Simulation summary

r²SCAN+rVV10 predicts that AgGaTe2(110)/Ba2BiSbO6(11-20) has a work of separation of 0.472 J/m², a shortest distance across of 1.91 Å and an interface dipole of 1.19 eV.
r²SCAN+rVV10 gives ordered GeSe0.25S0.75 (space group P-1, triclinic) a volume of 21.8 Å³ per atom.
r2SCAN gives Ag3Pd2La2 (space group C2/m, monoclinic) (remark: metallic, and in good metals electrons carry most of the heat) a bulk over shear modulus of 3.54, a longitudinal sound speed of 3.59 km/s, a transverse sound speed of 1.63 km/s, a mean sound speed of 1.83 km/s, a Debye temperature of 194 K and a minimum lattice thermal conductivity of 0.48 W/(m K).
HSE06, on the structure from r²SCAN gives TiNbVO6 (space group C2/m) an electronic permittivity of 4.86.
HSE06 predicts that PbHfZn2O6 (space group R3, rhombohedral) has a computed band gap of 2.56 eV.
r²SCAN+U predicts that orthorhombic TiYO3 (at 300 K) has a frequency below which heat is carried (50%) of 75 cm-1 and a frequency below which heat is carried (90%) of 286 cm-1.
r2SCAN gives Mo4Lu2O15 (space group P21/c, monoclinic) a bulk modulus of 51 GPa.
r²SCAN + SOC gives RaLaF5 (space group C2/c) a valence spin splitting of 0.00 meV, a valence spin splitting coefficient α of 0.00 eV Å, a conduction spin splitting of 0.00 meV and a conduction spin splitting coefficient α of 0.00 eV Å.